{"compound": "Bi4Ge3O12", "space_group": "I-43d", "method": "r2SCAN", "total magnetic moment [μB/formula unit]": 0.00}
{"compound": "In2GaP3", "space_group": "I-4m2", "method": "r2SCAN", "total spin moment [μB/formula unit]": 0.00}
{"compound": "Na4Cr4PAs3", "space_group": "Pmm2", "method": "SCAN", "remark": "another spin order may be lower", "magnetic moment [μB/formula unit]": 10.97}
{"compound": "La9In4C", "space_group": "I4/m", "method": "r2SCAN", "total spin moment [μB per formula unit]": 0.00}